Calculated properties

Ba5Pt2O9 [No. 150] (for T = 300 K) was studied in DFT-r2SCAN, where its 3rd-order/2nd-order force ratio in percent for thermal displacements with classical statistics equals 17, its 4ph percentage of the scattering rate of heat-carrying modes equals 6 and its off-diagonal contribution to lattice thermal conductivity in percent equals 22.

Within DFT-r2SCAN, Al2O3 [No. 60] (for T = 300 K) is found to have a 3rd-order/2nd-order force ratio in percent for thermal displacements with classical statistics of 10, a 4ph percentage of the scattering rate of heat-carrying modes of 3 and an off-diagonal contribution to lattice thermal conductivity in percent of 4.

Within r2SCAN+rVV10, CoTaTe2 [P3m1] (at 300 K) is found to have a 3rd-order/2nd-order force ratio in percent for thermal displacements with classical statistics of 16, a 4ph percentage of the scattering rate of heat-carrying modes of 3 and an off-diagonal contribution to lattice thermal conductivity in percent of 0.00.

LaCuO3 [No. 57] (for T = 600 K) was studied in DFT-r2SCAN, where its 3rd-order/2nd-order force ratio in percent for thermal displacements with classical statistics equals 22, its 4ph percentage of the scattering rate of heat-carrying modes equals 7 and its off-diagonal contribution to lattice thermal conductivity in percent equals 9.

Within r2SCAN+rVV10, BaSiP2 [No. 15] (for T = 300 K) is found to have a 3rd-order/2nd-order force ratio in percent for thermal displacements with classical statistics of 17, a 4ph percentage of the scattering rate of heat-carrying modes of 17 and an off-diagonal contribution to lattice thermal conductivity in percent of 21.

Within DFT-r2SCAN, CaAlF5 [No. 14] (for T = 300 K) is found to have a 3rd-order/2nd-order force ratio in percent for thermal displacements with classical statistics of 16, a 4ph percentage of the scattering rate of heat-carrying modes of 21 and an off-diagonal contribution to lattice thermal conductivity in percent of 27.

WTeSe [No. 187] (for T = 600 K) was studied in r2SCAN+rVV10, where its 3rd-order/2nd-order force ratio in percent for thermal displacements with classical statistics equals 19, its 4ph percentage of the scattering rate of heat-carrying modes equals 7 and its off-diagonal contribution to lattice thermal conductivity in percent equals 0.00.

Within DFT-r2SCAN, Mg3Nb2O8 [No. 12] (for T = 300 K) is found to have a 3rd-order/2nd-order force ratio in percent for thermal displacements with classical statistics of 15, a 4ph percentage of the scattering rate of heat-carrying modes of 3 and an off-diagonal contribution to lattice thermal conductivity in percent of 4.

Within DFT-r2SCAN, Sr4SnO6 [No. 167] (for T = 600 K) is found to have a 3rd-order/2nd-order force ratio in percent for thermal displacements with classical statistics of 23, a 4ph percentage of the scattering rate of heat-carrying modes of 14 and an off-diagonal contribution to lattice thermal conductivity in percent of 28.

Cs2TiGe3O9 [No. 176] (for T = 300 K) was studied in DFT-r2SCAN, where its 3rd-order/2nd-order force ratio in percent for thermal displacements with classical statistics equals 17, its 4ph percentage of the scattering rate of heat-carrying modes equals 15 and its off-diagonal contribution to lattice thermal conductivity in percent equals 25.

Within DFT-r2SCAN, MnB [Cmcm] (at 300 K) is found to have a 3rd-order/2nd-order force ratio in percent for thermal displacements with classical statistics of 13, a 4ph percentage of the scattering rate of heat-carrying modes of 3 and an off-diagonal contribution to lattice thermal conductivity in percent of 0.00.

Ca2HoTaO6 [No. 14] (for T = 300 K) was studied in DFT-r2SCAN, where its 3rd-order/2nd-order force ratio in percent for thermal displacements with classical statistics equals 16, its 4ph percentage of the scattering rate of heat-carrying modes equals 16 and its off-diagonal contribution to lattice thermal conductivity in percent equals 18.

Within r2SCAN+U, Na2Co(SeO4)2·2H2O [No. 2] (for T = 300 K) is found to have a 3rd-order/2nd-order force ratio in percent for thermal displacements with classical statistics of 18 and a 4ph percentage of the scattering rate of heat-carrying modes of 23.

polar orthorhombic ZrO2 (for T = 300 K) was studied in DFT-r2SCAN, where its 3rd-order/2nd-order force ratio in percent for thermal displacements with classical statistics equals 12, its 4ph percentage of the scattering rate of heat-carrying modes equals 3 and its off-diagonal contribution to lattice thermal conductivity in percent equals 6.

LaZn3N3 [P63/mmc] (at 300 K) was studied in DFT-r2SCAN, where its 3rd-order/2nd-order force ratio in percent for thermal displacements with classical statistics equals 18, its 4ph percentage of the scattering rate of heat-carrying modes equals 10 and its off-diagonal contribution to lattice thermal conductivity in percent equals 12.

Within DFT-r2SCAN, orthorhombic Ba2In2O5 (for T = 300 K) is found to have a 3rd-order/2nd-order force ratio in percent for thermal displacements with classical statistics of 20, a 4ph percentage of the scattering rate of heat-carrying modes of 8 and an off-diagonal contribution to lattice thermal conductivity in percent of 13.

MnGe2Te4 [R-3m] (at 300 K) was studied in r2SCAN+rVV10, where its 3rd-order/2nd-order force ratio in percent for thermal displacements with classical statistics equals 23, its 4ph percentage of the scattering rate of heat-carrying modes equals 17 and its off-diagonal contribution to lattice thermal conductivity in percent equals 2.

Na2Mg(SeO4)2·2H2O [No. 2] (for T = 300 K) was studied in DFT-r2SCAN, where its 3rd-order/2nd-order force ratio in percent for thermal displacements with classical statistics equals 19 and its 4ph percentage of the scattering rate of heat-carrying modes equals 23.

KIn(TeO3)2 [No. 62] (for T = 300 K) was studied in DFT-r2SCAN, where its 3rd-order/2nd-order force ratio in percent for thermal displacements with classical statistics equals 17, its 4ph percentage of the scattering rate of heat-carrying modes equals 21 and its off-diagonal contribution to lattice thermal conductivity in percent equals 25.

Within DFT-r2SCAN, RbNdW2O8 [No. 15] (for T = 600 K) is found to have a 3rd-order/2nd-order force ratio in percent for thermal displacements with classical statistics of 21, a 4ph percentage of the scattering rate of heat-carrying modes of 12 and an off-diagonal contribution to lattice thermal conductivity in percent of 27.

La4N2Te2Se [No. 12] (for T = 600 K) was studied in r2SCAN+rVV10, where its 3rd-order/2nd-order force ratio in percent for thermal displacements with classical statistics equals 21, its 4ph percentage of the scattering rate of heat-carrying modes equals 12 and its off-diagonal contribution to lattice thermal conductivity in percent equals 10.

Within DFT-r2SCAN, Sr5Au2O8 [No. 139] (for T = 600 K) is found to have a 3rd-order/2nd-order force ratio in percent for thermal displacements with classical statistics of 24, a 4ph percentage of the scattering rate of heat-carrying modes of 17 and an off-diagonal contribution to lattice thermal conductivity in percent of 21.

Within DFT-r2SCAN, Y3WO6(BO3) [No. 173] (for T = 300 K) is found to have a 3rd-order/2nd-order force ratio in percent for thermal displacements with classical statistics of 14, a 4ph percentage of the scattering rate of heat-carrying modes of 6 and an off-diagonal contribution to lattice thermal conductivity in percent of 20.

Li2B2O4(OH)4 [P21/c] (at 300 K) was studied in r2SCAN+rVV10, where its 3rd-order/2nd-order force ratio in percent for thermal displacements with classical statistics equals 16.

Within r2SCAN+rVV10, Ag3Bi3MnSe8 [No. 166] (for T = 300 K) is found to have a 3rd-order/2nd-order force ratio in percent for thermal displacements with classical statistics of 24, a 4ph percentage of the scattering rate of heat-carrying modes of 11 and an off-diagonal contribution to lattice thermal conductivity in percent of 39.

Within r2SCAN+U, BaCaFeF7 [No. 13] (for T = 300 K) is found to have a 3rd-order/2nd-order force ratio in percent for thermal displacements with classical statistics of 21, a 4ph percentage of the scattering rate of heat-carrying modes of 21 and an off-diagonal contribution to lattice thermal conductivity in percent of 51.

Zn2TeS [Cm] (at 300 K) was studied in DFT-r2SCAN, where its 3rd-order/2nd-order force ratio in percent for thermal displacements with classical statistics equals 21, its 4ph percentage of the scattering rate of heat-carrying modes equals 15 and its off-diagonal contribution to lattice thermal conductivity in percent equals 1.

K2SmMoO4(PO4) [No. 73] (for T = 300 K) was studied in DFT-r2SCAN, where its 3rd-order/2nd-order force ratio in percent for thermal displacements with classical statistics equals 14.

CuCrHfS4 [No. 74] (for T = 300 K) was studied in DFT-r2SCAN, where its 3rd-order/2nd-order force ratio in percent for thermal displacements with classical statistics equals 19, its 4ph percentage of the scattering rate of heat-carrying modes equals 9 and its off-diagonal contribution to lattice thermal conductivity in percent equals 3.

Within r2SCAN+U, CaLaCoNbO6 [No. 7] (for T = 300 K) is found to have a 3rd-order/2nd-order force ratio in percent for thermal displacements with classical statistics of 15, a 4ph percentage of the scattering rate of heat-carrying modes of 6 and an off-diagonal contribution to lattice thermal conductivity in percent of 18.

MgRu2O6 [No. 136] (for T = 300 K) was studied in DFT-r2SCAN, where its 3rd-order/2nd-order force ratio in percent for thermal displacements with classical statistics equals 15, its 4ph percentage of the scattering rate of heat-carrying modes equals 3 and its off-diagonal contribution to lattice thermal conductivity in percent equals 2.

Within r2SCAN+rVV10, CdI2-type HfTe2 (for T = 600 K) is found to have a 3rd-order/2nd-order force ratio in percent for thermal displacements with classical statistics of 26, a 4ph percentage of the scattering rate of heat-carrying modes of 10 and an off-diagonal contribution to lattice thermal conductivity in percent of 2.